DFT results

| Formula | Symmetry | System | Functional | Remark | Result |
|---|---|---|---|---|---|
| Ba4GaSb | Pnma, orthorhombic | - | r²SCAN | - | gallium electric field gradient (Vzz) -3.16 ×10²¹ V/m²; EFG asymmetry parameter η at the Ga site 0.86; modulus of the gallium nuclear quadrupole coupling e²Qq/h 13.1 MHz; highest Ga NQR frequency 7.29 MHz; antimony electric field gradient (Vzz) 6.30 ×10²¹ V/m²; EFG asymmetry parameter η at the Sb site 0.37 |
| BaMoF5 | C2/c, monoclinic | - | r²SCAN+U | - | G 16.2 GPa; E-modulus 44.3 GPa; Poisson ratio (ν) 0.37; volumetric mass density 3.98 g/cm^3; bulk modulus of elasticity 54.5 GPa; Ranganathan–Ostoja-Starzewski anisotropy index 18 |
| Mn2TiSe6 | C2/m, monoclinic | - | HSE | - | calculated Eg (direct) 0.28 eV |
| DyRu2Si2 | I4/mmm | - | r²SCAN | - | resistivity ρa at room temperature 19 μΩ-cm; electrical resistivity along the c axis at room temperature 11 μΩ-cm |
| Ba2Cu2CoO2S2 | I4/mmm, tetragonal | (001)-oriented surface, outermost layer half a layer of Cu, subsurface S, from the bulk band edges | HSE | - | surface IP 5.5 eV |
| LaPdGeSi | Cmcm | - | r²SCAN | - | calculated E_gap 0.0 eV |
| MgAg8In2 | C2/m, monoclinic | - | r²SCAN | - | elastic tensor component C11 114 GPa; elastic tensor component C12 86.7 GPa; elastic tensor component C13 56.0 GPa; elastic tensor component C22 96.9 GPa; elastic tensor component C23 86.4 GPa; elastic tensor component C33 126 GPa |
| beta-Cr2N | P-31m | - | r²SCAN | without LO-TO splitting | highest Γ-point phonon frequency 671 cm⁻¹ |